DFT results

[r2SCAN] LaAuZn (#187) (remark: metallic, and in good metals electrons carry most of the heat): Pugh's ratio B/G = 4.28, v_l = 3.13 km s⁻¹, transverse elastic wave velocity v_t = 1.32 km s⁻¹, average sound velocity = 1.49 km s⁻¹, T_D = 155 K, lower limit of lattice thermal conductivity = 0.39 W m⁻¹ K⁻¹
[r2SCAN] LaAg₃Al (#107) (remark: metallic, and in good metals electrons carry most of the heat): Pugh's ratio B/G = 5.65, v_l = 3.54 km s⁻¹, transverse elastic wave velocity v_t = 1.34 km s⁻¹, average sound velocity = 1.52 km s⁻¹, T_D = 161 K, lower limit of lattice thermal conductivity = 0.44 W m⁻¹ K⁻¹
[r2SCAN] Lu₃(SeO₃)₄F (#173): Pugh's ratio B/G = 1.83, v_l = 3.92 km s⁻¹, transverse elastic wave velocity v_t = 2.21 km s⁻¹, average sound velocity = 2.45 km s⁻¹, T_D = 296 K, lower limit of lattice thermal conductivity = 0.76 W m⁻¹ K⁻¹
[r2SCAN] layered antiperovskite Li₇O₂Br₃: Pugh's ratio B/G = 1.41, v_l = 4.90 km s⁻¹, transverse elastic wave velocity v_t = 2.96 km s⁻¹, average sound velocity = 3.27 km s⁻¹, T_D = 405 K, lower limit of lattice thermal conductivity = 1.0 W m⁻¹ K⁻¹
[r2SCAN] MgTa₄Ru₅ (#123) (remark: metallic, and in good metals electrons carry most of the heat): Pugh's ratio B/G = 2.71, v_l = 4.86 km s⁻¹, transverse elastic wave velocity v_t = 2.42 km s⁻¹, average sound velocity = 2.71 km s⁻¹, T_D = 323 K, lower limit of lattice thermal conductivity = 0.86 W m⁻¹ K⁻¹
[r2SCAN] MgMnSn₄ (#140) (remark: metallic, and in good metals electrons carry most of the heat): Pugh's ratio B/G = 1.91, v_l = 3.63 km s⁻¹, transverse elastic wave velocity v_t = 2.01 km s⁻¹, average sound velocity = 2.24 km s⁻¹, T_D = 234 K, lower limit of lattice thermal conductivity = 0.52 W m⁻¹ K⁻¹
[r2SCAN] Y₅Al₄ (#14) (remark: metallic, and in good metals electrons carry most of the heat): Pugh's ratio B/G = 2.11, v_l = 5.00 km s⁻¹, transverse elastic wave velocity v_t = 2.69 km s⁻¹, average sound velocity = 3.01 km s⁻¹, T_D = 300 K, lower limit of lattice thermal conductivity = 0.65 W m⁻¹ K⁻¹
[r2SCAN] Sr₂Au₂Zn₃ (#12) (remark: metallic, and in good metals electrons carry most of the heat): Pugh's ratio B/G = 2.47, v_l = 3.27 km s⁻¹, transverse elastic wave velocity v_t = 1.68 km s⁻¹, average sound velocity = 1.88 km s⁻¹, T_D = 197 K, lower limit of lattice thermal conductivity = 0.46 W m⁻¹ K⁻¹
[r2SCAN] ZrTiPd (#107) (remark: metallic, and in good metals electrons carry most of the heat): Pugh's ratio B/G = 3.17, v_l = 5.08 km s⁻¹, transverse elastic wave velocity v_t = 2.39 km s⁻¹, average sound velocity = 2.69 km s⁻¹, T_D = 306 K, lower limit of lattice thermal conductivity = 0.80 W m⁻¹ K⁻¹
[r2SCAN] LaNiIn5 (P4/mmm) (remark: metallic, and in good metals electrons carry most of the heat): Pugh's ratio B/G = 2.13, v_l = 3.73 km s⁻¹, transverse elastic wave velocity v_t = 2.00 km s⁻¹, average sound velocity = 2.23 km s⁻¹, T_D = 232 K, lower limit of lattice thermal conductivity = 0.52 W m⁻¹ K⁻¹
[r2SCAN] Mg₃WIr₄ (#123) (remark: metallic, and in good metals electrons carry most of the heat): Pugh's ratio B/G = 1.85, v_l = 4.86 km s⁻¹, transverse elastic wave velocity v_t = 2.73 km s⁻¹, average sound velocity = 3.03 km s⁻¹, T_D = 368 K, lower limit of lattice thermal conductivity = 0.95 W m⁻¹ K⁻¹
[r2SCAN+rVV10] Ba₂AuHfSe₅ (#36) (remark: metallic, and in good metals electrons carry most of the heat): Pugh's ratio B/G = 2.32, v_l = 3.13 km s⁻¹, transverse elastic wave velocity v_t = 1.64 km s⁻¹, average sound velocity = 1.83 km s⁻¹, T_D = 180 K, lower limit of lattice thermal conductivity = 0.39 W m⁻¹ K⁻¹
[r2SCAN] BaPdCuIn (#160) (remark: metallic, and in good metals electrons carry most of the heat): Pugh's ratio B/G = 2.63, v_l = 3.36 km s⁻¹, transverse elastic wave velocity v_t = 1.69 km s⁻¹, average sound velocity = 1.89 km s⁻¹, T_D = 191 K, lower limit of lattice thermal conductivity = 0.43 W m⁻¹ K⁻¹
[r2SCAN+U] Na₂Mn₃Cl₈ (#166): Pugh's ratio B/G = 2.52, v_l = 3.98 km s⁻¹, transverse elastic wave velocity v_t = 2.03 km s⁻¹, average sound velocity = 2.27 km s⁻¹, T_D = 234 K, lower limit of lattice thermal conductivity = 0.53 W m⁻¹ K⁻¹
[r2SCAN] Sr3Ag2Ge4 (C2/m) (remark: metallic, and in good metals electrons carry most of the heat): Pugh's ratio B/G = 1.70, v_l = 4.10 km s⁻¹, transverse elastic wave velocity v_t = 2.35 km s⁻¹, average sound velocity = 2.62 km s⁻¹, T_D = 264 K, lower limit of lattice thermal conductivity = 0.56 W m⁻¹ K⁻¹
[r2SCAN+U] Bi₂NiSbO₈ (#65) (remark: metallic, and in good metals electrons carry most of the heat): Pugh's ratio B/G = 2.24, v_l = 5.75 km s⁻¹, transverse elastic wave velocity v_t = 3.04 km s⁻¹, average sound velocity = 3.40 km s⁻¹, T_D = 433 K, lower limit of lattice thermal conductivity = 1.2 W m⁻¹ K⁻¹
[r2SCAN+rVV10] La5In2Te2 (Cmce) (remark: metallic, and in good metals electrons carry most of the heat): Pugh's ratio B/G = 2.39, v_l = 3.43 km s⁻¹, transverse elastic wave velocity v_t = 1.77 km s⁻¹, average sound velocity = 1.99 km s⁻¹, T_D = 184 K, lower limit of lattice thermal conductivity = 0.38 W m⁻¹ K⁻¹
[r2SCAN] La₂Mn₂Si₂N (#12) (remark: metallic, and in good metals electrons carry most of the heat): Pugh's ratio B/G = 1.42, v_l = 5.37 km s⁻¹, transverse elastic wave velocity v_t = 3.24 km s⁻¹, average sound velocity = 3.58 km s⁻¹, T_D = 401 K, lower limit of lattice thermal conductivity = 0.93 W m⁻¹ K⁻¹
[r2SCAN+rVV10] BaSc₂Bi₂S (#123) (remark: metallic, and in good metals electrons carry most of the heat): Pugh's ratio B/G = 1.80, v_l = 3.67 km s⁻¹, transverse elastic wave velocity v_t = 2.07 km s⁻¹, average sound velocity = 2.31 km s⁻¹, T_D = 224 K, lower limit of lattice thermal conductivity = 0.46 W m⁻¹ K⁻¹
[r2SCAN] V₄WAl (#65) (remark: metallic, and in good metals electrons carry most of the heat): Pugh's ratio B/G = 2.21, v_l = 5.90 km s⁻¹, transverse elastic wave velocity v_t = 3.14 km s⁻¹, average sound velocity = 3.50 km s⁻¹, T_D = 432 K, lower limit of lattice thermal conductivity = 1.2 W m⁻¹ K⁻¹
[r2SCAN+rVV10] CsUZrTe₅ (#51) (remark: metallic, and in good metals electrons carry most of the heat): Pugh's ratio B/G = 1.72, v_l = 2.59 km s⁻¹, transverse elastic wave velocity v_t = 1.48 km s⁻¹, average sound velocity = 1.65 km s⁻¹, T_D = 150 K, lower limit of lattice thermal conductivity = 0.29 W m⁻¹ K⁻¹
[r2SCAN] HfRh₅As (#123) (remark: metallic, and in good metals electrons carry most of the heat): Pugh's ratio B/G = 2.21, v_l = 5.47 km s⁻¹, transverse elastic wave velocity v_t = 2.91 km s⁻¹, average sound velocity = 3.25 km s⁻¹, T_D = 390 K, lower limit of lattice thermal conductivity = 1.0 W m⁻¹ K⁻¹
[r2SCAN] Sc₃RhC₄ (#71) (remark: metallic, and in good metals electrons carry most of the heat): Pugh's ratio B/G = 1.58, v_l = 8.28 km s⁻¹, transverse elastic wave velocity v_t = 4.85 km s⁻¹, average sound velocity = 5.38 km s⁻¹, T_D = 708 K, lower limit of lattice thermal conductivity = 2.0 W m⁻¹ K⁻¹
[r2SCAN+rVV10] Rb₂MnP₂S₆ (#14): Pugh's ratio B/G = 1.99, v_l = 3.59 km s⁻¹, transverse elastic wave velocity v_t = 1.97 km s⁻¹, average sound velocity = 2.20 km s⁻¹, T_D = 223 K, lower limit of lattice thermal conductivity = 0.49 W m⁻¹ K⁻¹
[r2SCAN+rVV10] K₂Cd(SeCN)₄·2H₂O (#15): Pugh's ratio B/G = 2.35, v_l = 2.83 km s⁻¹, transverse elastic wave velocity v_t = 1.47 km s⁻¹, average sound velocity = 1.65 km s⁻¹, T_D = 187 K, lower limit of lattice thermal conductivity = 0.47 W m⁻¹ K⁻¹
[r2SCAN] Li₂SnF₆ (lithium hexafluorostannate) (#136): Pugh's ratio B/G = 1.78, v_l = 4.86 km s⁻¹, transverse elastic wave velocity v_t = 2.76 km s⁻¹, average sound velocity = 3.07 km s⁻¹, T_D = 408 K, lower limit of lattice thermal conductivity = 1.2 W m⁻¹ K⁻¹
[r2SCAN+U] ZnFeO₃ (#2): Pugh's ratio B/G = 3.07, v_l = 6.58 km s⁻¹, transverse elastic wave velocity v_t = 3.13 km s⁻¹, average sound velocity = 3.52 km s⁻¹, T_D = 486 K, lower limit of lattice thermal conductivity = 1.5 W m⁻¹ K⁻¹
[r2SCAN+U] BaBi₃Fe₃TiO₁₂ (#146): Pugh's ratio B/G = 2.16, v_l = 4.75 km s⁻¹, transverse elastic wave velocity v_t = 2.54 km s⁻¹, average sound velocity = 2.84 km s⁻¹, T_D = 362 K, lower limit of lattice thermal conductivity = 1.0 W m⁻¹ K⁻¹
[r2SCAN+rVV10] Hg₂P₂Se₆ (#15): Pugh's ratio B/G = 1.93, v_l = 2.67 km s⁻¹, transverse elastic wave velocity v_t = 1.48 km s⁻¹, average sound velocity = 1.65 km s⁻¹, T_D = 167 K, lower limit of lattice thermal conductivity = 0.36 W m⁻¹ K⁻¹
[r2SCAN] CrBAsO (#26) (remark: metallic, and in good metals electrons carry most of the heat): Pugh's ratio B/G = 1.66, v_l = 6.49 km s⁻¹, transverse elastic wave velocity v_t = 3.75 km s⁻¹, average sound velocity = 4.17 km s⁻¹, T_D = 541 K, lower limit of lattice thermal conductivity = 1.5 W m⁻¹ K⁻¹
[r2SCAN] Sc2Fe2C3 (C2/m) (remark: metallic, and in good metals electrons carry most of the heat): Pugh's ratio B/G = 1.57, v_l = 7.49 km s⁻¹, transverse elastic wave velocity v_t = 4.40 km s⁻¹, average sound velocity = 4.88 km s⁻¹, T_D = 644 K, lower limit of lattice thermal conductivity = 1.8 W m⁻¹ K⁻¹
[r2SCAN] La₅Ge₂Si (#140) (remark: metallic, and in good metals electrons carry most of the heat): Pugh's ratio B/G = 1.96, v_l = 3.75 km s⁻¹, transverse elastic wave velocity v_t = 2.07 km s⁻¹, average sound velocity = 2.30 km s⁻¹, T_D = 224 K, lower limit of lattice thermal conductivity = 0.47 W m⁻¹ K⁻¹